## Sc5MgAu6 (space group Immm)
r2SCAN results
Bader volume averaged over Sc sites: 10.8 Å3
Bader volume averaged over Mg sites: 6.4 Å3
Bader volume averaged over Au sites: 28.2 Å3